Crystal  Symmetry  Theory  Result
AlGa$_2$In$_2$N$_5$  I$\bar{4}$m2, tetragonal  PET-OMat-S (machine-learned potential)  volume of the unit cell (20 atoms) 262.2 Å³
MoRu$_5$  P$\bar{6}$2m, hexagonal  WC  volume of the unit cell 82.26 Å³; number of formula units Z 1